Within r2SCAN+rVV10, harmonic, at constant volume, Sn<sub>2</sub>Te<sub>5</sub> in C2/m is found to have a harmonic heat capacity at 298 K by r2SCAN of 171.5 J/(mol K).

C<sub>3</sub>NSc<sub>8</sub> in R-3m was studied in r2SCAN, harmonic, at constant volume, where its harmonic heat capacity at 298 K by r2SCAN equals 246 J/(mol K).

Within r2SCAN+rVV10, harmonic, at constant volume, InSbSe in Pnma is found to have a harmonic heat capacity at 298 K by r2SCAN of 72.3 J/(mol K).

Within r2SCAN, harmonic, at constant volume, CrSi2-type Ge<sub>2</sub>Nb is found to have a harmonic heat capacity at 298 K by r2SCAN of 70.2 J/(mol K).

CaO<sub>7</sub>Ti<sub>3</sub> in Pnma was studied in r2SCAN, harmonic, at constant volume, where its harmonic heat capacity at 298 K by r2SCAN equals 201 J/(mol K).

Within r2SCAN+rVV10, harmonic, at constant volume, HgIn2GeAs4 in I-42m is found to have a harmonic heat capacity at 298 K by r2SCAN of 188.8 J/(mol K).

Within r2SCAN, harmonic, at constant volume, CaO<sub>4</sub>Rh<sub>2</sub> in Pnma is found to have a harmonic heat capacity at 298 K by r2SCAN of 130.9 J/(mol K).

CLa<sub>4</sub>S<sub>3</sub> in P2/c was studied in r2SCAN+rVV10, harmonic, at constant volume, where its harmonic heat capacity at 298 K by r2SCAN equals 185.6 J/(mol K).